With HSE06, we obtain for In3AlSb3As (space group Pmm2) a cell volume of 253.9 Å³ and a number of atoms in the cell of 8.
Calculations on LaPtSi3 (space group Fmm2) with r2SCAN yield a conventional cell volume (Z = 4) of 367.6 Å³ and a volume per atom of 18.38 Å³.
With PBEsol, we obtain for PdPt5Ag2 (space group Immm) a volume of the conventional unit cell of 243.8 Å³ and a number of formula units Z of 2.
With r2SCAN, we obtain for AsCaK (space group P4/nmm) a cell volume V of 200.5 Å³ and a number of atoms in the cell of 6.
With PBEsol, we obtain for TiWN (space group P3m1) a volume of the conventional unit cell (3 atoms) of 35.83 Å³.
Calculations on MnSn4 (space group Im-3m) with PBEsol yield a unit cell volume (Z = 2) of 245.2 Å³ and a volume per atom of 24.52 Å³.
With PBEsol, we obtain for Hf2MnRh (space group P4/mmm) a conventional cell volume (4 atoms) of 63.60 Å³ and a volume per atom of 15.90 Å³.
Calculations on half-Heusler ZrIrAs (space group F-43m) with PBEsol yield a unit cell volume of 226.0 Å³ and a number of formula units Z of 4.